formula	symmetry	functional	result
BaCe(O2)3	Pm-3	r2SCAN	unit cell volume (8 atoms) 102.4 Å³
ordered GeS0.5Se0.5	P21/m	rev-vdW-DF2	cell volume V (8 atoms) 177.4 Å³
Li6Zr4S11 (lithium zirconium sulfide)	C2/m	r2SCAN	cell volume V 1586 Å³; number of formula units Z 4
PdPtAuB (palladium platinum gold boride)	R3m	r2SCAN	unit-cell volume (hexagonal axes) 173.0 Å³; number of atoms in the cell 12
intermetallic AgAu6Zn5	Cmmm	r2SCAN	cell volume V (Z = 2) 383.0 Å³
CsAsF4	C2	PET-MAD-S 1.6 (machine-learned potential)	volume of the unit cell (Z = 2) 255.2 Å³
La2GeI2	R-3m	MACE-MPA-0+D3(BJ) (machine-learned potential)	volume of the conventional unit cell (hexagonal axes, Z = 3) 541.6 Å³; volume per atom 36.10 Å³
Pd5GeP	P4/mmm	SevenNet-0 (machine-learned potential)	unit cell volume 107.2 Å³; number of atoms in the cell 7
RbZnScBr6 (rubidium zinc scandium bromide)	P312	r²SCAN+D3(BJ)+SOC	unit cell volume 302.1 Å³; number of atoms in the cell 9
cubic BAs	F-43m	r2SCAN	unit-cell volume (8 atoms) 109.7 Å³; volume per atom 13.71 Å³
In2ScN3 (indium scandium nitride)	P-3m1	PBEsol	volume of the unit cell 72.64 Å³; number of atoms in the cell 6
Li2MgSiSe4	Pmn21	r2SCAN	cell volume V 377.9 Å³; number of atoms in the cell 16
Mg2CaAsP	P21/m	r2SCAN	unit cell volume 223.2 Å³; number of formula units Z 2
UCsO3I	Cmcm	r2SCAN	volume of the conventional unit cell 645.4 Å³; number of formula units Z 4
ThCo2As2	P4/nmm	MACE-MPA-0 (machine-learned potential)	cell volume (10 atoms) 164.0 Å³
La2ScAlO6 (lanthanum scandium aluminum oxide)	I4/m	SevenNet-0 (machine-learned potential)	unit cell volume (Z = 2) 245.0 Å³; volume per atom 12.25 Å³
La2AsN	Imma	MACE-MPA-0+D3(BJ) (machine-learned potential)	volume of the conventional unit cell 742.7 Å³; number of formula units Z 8
intermetallic NiAuZn	Cm	r2SCAN	cell volume V 165.2 Å³; number of formula units Z 4
Au2SrSiS3Se	P1	r2SCAN	volume of the unit cell 198.6 Å³; number of formula units Z 1
MnAs2 (manganese arsenide)	Pa-3	r2SCAN	unit cell volume 223.3 Å³; number of atoms in the cell 12
W2Mo2Ge3Si5	Pm	PBEsol	unit-cell volume 166.5 Å³; number of formula units Z 1
ZrVMo2N4 (zirconium vanadium molybdenum nitride)	P3m1	PET-MAD-S 1.6 (machine-learned potential)	conventional cell volume 81.94 Å³; number of formula units Z 1
intermetallic BaCuSn3	I4mm	PBEsol	unit-cell volume (10 atoms) 259.9 Å³
SnWMoS6 (tin tungsten molybdenum sulfide)	Cm	rev-vdW-DF2	unit cell volume 353.7 Å³; number of formula units Z 2